{"formula": "cadmium tin arsenide", "sg": "P-4m2", "xc": "r²SCAN+rVV10", "unit cell volume (4 atoms) [Å³]": 112.0, "volume per atom [Å³]": 28.00}
{"formula": "Fe2Co", "sg": "P-3m1", "xc": "DFT-r2SCAN", "unit cell volume [Å³]": 34.40, "number of atoms in the cell": 3}
{"formula": "Ti2VIr3Ga3", "sg": "P63/mmc", "xc": "DFT-PBE", "unit cell volume (Z = 2) [Å³]": 264.6}
{"formula": "TiNb6Mo5", "sg": "Cmmm", "xc": "DFT-r2SCAN", "unit cell volume (Z = 2) [Å³]": 402.7}
{"formula": "HfWSi", "sg": "Pnma", "xc": "BEEF-vdW", "unit cell volume (Z = 4) [Å³]": 199.5, "volume per atom [Å³]": 16.63}
{"formula": "La6CoSn2", "sg": "P-62m", "xc": "r²SCAN+rVV10", "unit cell volume [Å³]": 272.3, "number of atoms in the cell": 9}
{"formula": "WVC2", "sg": "P-3m1", "xc": "revPBE", "unit cell volume (Z = 1) [Å³]": 40.68}
{"formula": "CdTlSb", "sg": "P63/mmc", "xc": "r²SCAN+rVV10", "unit cell volume (6 atoms) [Å³]": 180.1}
{"formula": "InAuZrTe3", "sg": "Cmcm", "xc": "PET-OMat-S (machine-learned potential)", "unit cell volume (Z = 4) [Å³]": 690.8, "volume per atom [Å³]": 28.79}
{"formula": "ScRuAl2", "sg": "P21/m", "xc": "DFT-r2SCAN", "unit cell volume [Å³]": 133.8, "number of atoms in the cell": 8, "volume per atom [Å³]": 16.72}
{"formula": "Ca5Ga4Ge", "sg": "P4/mmm", "xc": "PET-OMat-S (machine-learned potential)", "remark": "doubtful: it relaxed to a cell whose proportions differ from the given one's by over 8%", "unit cell volume (Z = 1) [Å³]": 246.7}
{"formula": "In3Ga2AlN6", "sg": "Pmm2", "xc": "PET-OMat-S (machine-learned potential)", "unit cell volume [Å³]": 162.9, "number of atoms in the cell": 12}